First-principles data

amorphous Si$_{12}$Te$_{88}$ by r2SCAN+rVV10 (remark: a learned potential made the glass; its conductivities tend to be high) → Cahill-Pohl minimum thermal conductivity at 300 K 0.22 W m-1 K-1, high-temperature minimum thermal conductivity (Cahill model) 0.22 W m-1 K-1, longitudinal sound velocity 2.11 km s⁻¹, shear wave velocity 1.15 km s⁻¹
amorphous Si$_{47}$Te$_{27}$Se$_{26}$ by r2SCAN+rVV10 (remark: a learned potential made the glass; its conductivities tend to be high) → Cahill-Pohl minimum thermal conductivity at 300 K 0.36 W m-1 K-1, high-temperature minimum thermal conductivity (Cahill model) 0.36 W m-1 K-1, longitudinal sound velocity 2.96 km s⁻¹, shear wave velocity 1.70 km s⁻¹
amorphous 39.7Ta$_{2}$O$_{5}$-29BaO-13La$_{2}$O$_{3}$-18.3GeO$_{2}$ (mol%) by r2SCAN+rVV10 (remark: a learned potential made the glass) → Cahill-Pohl minimum thermal conductivity at 300 K 0.68 W m-1 K-1, high-temperature minimum thermal conductivity (Cahill model) 0.72 W m-1 K-1, longitudinal sound velocity 3.83 km s⁻¹, shear wave velocity 2.03 km s⁻¹
amorphous 57.5Ta$_{2}$O$_{5}$-42.5TiO$_{2}$ (mol%) by r2SCAN+rVV10 (remark: a learned potential made the glass) → Cahill-Pohl minimum thermal conductivity at 300 K 0.83 W m-1 K-1, high-temperature minimum thermal conductivity (Cahill model) 0.91 W m-1 K-1, longitudinal sound velocity 4.38 km s⁻¹, shear wave velocity 2.36 km s⁻¹
amorphous Si$_{0.76}$Al$_{0.24}$O$_{1.462}$N$_{0.279}$ by r2SCAN+rVV10 (remark: a learned potential made the glass) → Cahill-Pohl minimum thermal conductivity at 300 K 1.2 W m-1 K-1, high-temperature minimum thermal conductivity (Cahill model) 1.5 W m-1 K-1, longitudinal sound velocity 6.89 km s⁻¹, shear wave velocity 4.00 km s⁻¹
amorphous Ge$_{39}$As$_{29}$Te$_{32}$ by r2SCAN+rVV10 (remark: a learned potential made the glass; its conductivities tend to be high) → Cahill-Pohl minimum thermal conductivity at 300 K 0.35 W m-1 K-1, high-temperature minimum thermal conductivity (Cahill model) 0.36 W m-1 K-1, longitudinal sound velocity 2.86 km s⁻¹, shear wave velocity 1.61 km s⁻¹
amorphous SiO$_{0.068}$N$_{1.288}$ by r2SCAN+rVV10 (remark: a learned potential made the glass) → Cahill-Pohl minimum thermal conductivity at 300 K 1.6 W m-1 K-1, high-temperature minimum thermal conductivity (Cahill model) 2.5 W m-1 K-1, longitudinal sound velocity 10.1 km s⁻¹, shear wave velocity 5.82 km s⁻¹
amorphous Si$_{0.75}$Al$_{0.25}$O$_{0.805}$N$_{0.714}$ by r2SCAN+rVV10 (remark: a learned potential made the glass) → Cahill-Pohl minimum thermal conductivity at 300 K 1.4 W m-1 K-1, high-temperature minimum thermal conductivity (Cahill model) 2.0 W m-1 K-1, longitudinal sound velocity 8.57 km s⁻¹, shear wave velocity 4.87 km s⁻¹
amorphous As$_{38}$Si$_{29}$Se$_{33}$ by r2SCAN+rVV10 (remark: a learned potential made the glass; its conductivities tend to be high) → Cahill-Pohl minimum thermal conductivity at 300 K 0.37 W m-1 K-1, high-temperature minimum thermal conductivity (Cahill model) 0.38 W m-1 K-1, longitudinal sound velocity 2.91 km s⁻¹, shear wave velocity 1.64 km s⁻¹
amorphous Al31Ta26Hf23La20 oxide by r2SCAN+rVV10 (remark: a learned potential made the glass) → Cahill-Pohl minimum thermal conductivity at 300 K 0.86 W m-1 K-1, high-temperature minimum thermal conductivity (Cahill model) 0.94 W m-1 K-1, longitudinal sound velocity 4.70 km s⁻¹, shear wave velocity 2.38 km s⁻¹
amorphous 42.9Al$_{2}$O$_{3}$-49.6SiO$_{2}$-7.5Y$_{2}$O$_{3}$ (mol%) by r2SCAN+rVV10 (remark: a learned potential made the glass) → Cahill-Pohl minimum thermal conductivity at 300 K 1.2 W m-1 K-1, high-temperature minimum thermal conductivity (Cahill model) 1.5 W m-1 K-1, longitudinal sound velocity 6.74 km s⁻¹, shear wave velocity 3.70 km s⁻¹
amorphous 57.4B$_{2}$O$_{3}$-36.1SiO$_{2}$-6.6Na$_{2}$O (mol%) by r2SCAN+rVV10 (remark: a learned potential made the glass) → Cahill-Pohl minimum thermal conductivity at 300 K 0.90 W m-1 K-1, high-temperature minimum thermal conductivity (Cahill model) 0.99 W m-1 K-1, longitudinal sound velocity 4.36 km s⁻¹, shear wave velocity 2.60 km s⁻¹